Be12Ni [I4/mmm] by PBEsol -> volume of the conventional unit cell (26 atoms) 210.9 Å³, volume per atom 8.110 Å³
Hf2TiC3 [P-3m1, No. 164] by PET-MAD-S 1.6 (machine-learned potential) -> unit-cell volume 70.53 Å³, number of atoms in the cell 6
zirconium nitride [P63/mmc, No. 194] by PBEsol -> cell volume (4 atoms) 46.88 Å³, volume per atom 11.72 Å³
BaHg2ZnTe4 [I-42m, No. 121] by r²SCAN+rVV10 -> volume of the conventional unit cell 518.1 Å³, number of atoms in the cell 16, volume per atom 32.38 Å³
Pb2CdS2Se [P-3m1, No. 164] by SevenNet-0 (machine-learned potential) -> unit cell volume (6 atoms) 154.1 Å³
NbSi [Cmmm, No. 65] by r2SCAN -> conventional cell volume 62.71 Å³, number of formula units Z 2
lithium cuprate [Immm, No. 71] by r²SCAN+rVV10 -> volume of the conventional unit cell 96.20 Å³, number of formula units Z 2
SiC [Imm2] by AM05 -> cell volume (20 atoms) 213.1 Å³
MgCoAlO4 [Imma, No. 74] by r2SCAN -> volume of the conventional unit cell 263.8 Å³, number of atoms in the cell 28
lanthanum gallate [Imma, No. 74] by r2SCAN -> unit cell volume (20 atoms) 235.8 Å³
AsS2 [C2] by r2SCAN -> conventional cell volume (Z = 8) 610.1 Å³, volume per atom 25.42 Å³
arsenic triselenide [R-3m, No. 166] by r2SCAN -> cell volume (hexagonal axes) 360.5 Å³, number of atoms in the cell 15
SrCuN [P42/mmc, No. 131] by r2SCAN -> volume of the unit cell 104.4 Å³, number of atoms in the cell 6
Cs6Rb2HfSnO8 [P21, No. 4] by r2SCAN -> unit cell volume 914.0 Å³, number of formula units Z 2
Mn2CrSe4 [P1, No. 1] by r2SCAN -> volume of the conventional unit cell (14 atoms) 327.9 Å³
hafnium trisulfide [P21/m, No. 11] by HSE06+D3 -> unit cell volume (8 atoms) 164.6 Å³
SiAs2Se7 [P1] by r²SCAN+rVV10 -> cell volume V 290.9 Å³, number of formula units Z 1
SnPtS4 [P-3m1] by rev-vdW-DF2 -> unit-cell volume (6 atoms) 124.6 Å³
SnGe2SiO8 [Cmm2, No. 35] by PET-MAD-S 1.6 (machine-learned potential) -> cell volume V 230.1 Å³, number of formula units Z 2
sodium azide [Pmmn, No. 59] by HSE06 -> unit-cell volume 112.7 Å³, number of atoms in the cell 8, volume per atom 14.09 Å³
KLiTlAs [R3m] by PBEsol -> unit cell volume (hexagonal axes, 12 atoms) 331.9 Å³
Na2Al3F11 [Cmcm] by r²SCAN+rVV10 -> conventional cell volume (64 atoms) 748.2 Å³
CaIrCuH6 [R3m, No. 160] by r2SCAN -> unit-cell volume (hexagonal axes, 27 atoms) 266.8 Å³
TlGeTe2 [P21/c, No. 14] by r2SCAN -> conventional cell volume 1187 Å³, number of atoms in the cell 32